{"formula": "AlBaFO4Sr2", "sg": "I4/mcm", "case": "strontium vacancy (V_{Sr})", "xc": "DD-RSH-CAM", "double donor level (+1/+2) above Ev [eV]": 1.00, "double donor level (+1/+2) below Ec [eV]": 6.86, "transition level (−1/+1) above Ev [eV]": 1.15, "transition level (−1/+1) below Ec [eV]": 6.71, "double acceptor level (−2/−1) above Ev [eV]": 2.41, "double acceptor level (−2/−1) below Ec [eV]": 5.45}
{"formula": "EuF3", "sg": "P-3m1", "xc": "r2SCAN", "electron density-of-states effective mass [m₀]": 5.6, "effective density of states for electrons at room temperature [per cm³]": 3.4e+20, "separation between the spin-up and spin-down conduction band minima [eV]": 3.87, "effective hole mass [m₀]": 8.4, "mh* (DOS) [m₀]": 14, "VB effective density of states at room temperature [per cm³]": 1.3e+21}
{"formula": "HfS4Te", "sg": "P2/m", "xc": "r2SCAN+rVV10 shifted to the HSE06 gap", "refractive index n for 589 nm light polarised normal to (001)": 3.18, "refractive index for 589 nm light polarised parallel to the b-axis": 4.63, "a-axis refractive index at 589 nm": 5.29}
{"formula": "CrMo3 (110)", "sg": "P4/mmm", "case": "6.5 Å thick layer", "xc": "HISS", "remark": "doubtful: it includes the strain energy of another functional's geometry", "surface energy σ [J/m^2]": 3.64}
{"formula": "Mg2C3 (magnesium sesquicarbide)", "sg": "C2/m", "case": "magnesium vacancy (V_{Mg}), at the chemical potential limit most favorable to the defect", "xc": "r2SCAN with HSE06 band edges", "remark": "further charges may be stable", "formation energy (charge -2, Fermi level at VBM) [eV]": 4.40}
{"formula": "BaLaPd2P2", "sg": "P-3m1", "case": "at 6 GPa", "xc": "HSEsol+SOC", "theoretical VBM–CBM gap [eV]": 0.00}
{"formula": "TaTe2", "sg": "R3m", "xc": "HSE06", "max abs(m) in Ta atomic spheres [Bohr magnetons]": 0.53}
{"formula": "YSeF (yttrium fluoroselenide)", "sg": "R-3m", "xc": "r2SCAN shifted to the HSE06 gap", "absorption threshold for vertical transitions at α = 1 μm⁻¹ [eV]": 3.46, "theoretical onset–gap separation (E_onset − E_gap) [eV]": 0.88, "absorption threshold for vertical transitions at α = 10 μm⁻¹ [eV]": 3.60, "optical absorption coefficient for vertical transitions at a wavelength of 589 nm [per μm]": 0.00, "ideal solar cell efficiency for a 0.5 μm thick absorber with direct absorption only [%]": 1.0}